Calculated properties

| Formula | Space group | Case | Functional | Remark | Result |
|---|---|---|---|---|---|
| ordered InAs0.5P0.5 | P-4m2 | Na interstitial defect | a hydrogen-like model (on r2SCAN+rVV10's band mass) | a hydrogen-like estimate | donor transition level below the conduction band minimum 0.00 eV; depth of the deepest CTL from the closest band edge 0.00 eV |
| calcite-type InBO3 | R-3c | Ag on In's site | r2SCAN, against HSE06's band edges | - | donor transition level below the conduction band minimum 3.73 eV; acceptor charge transition level referenced to the VBM 2.28 eV; depth of the deepest CTL from the closest band edge 2.28 eV |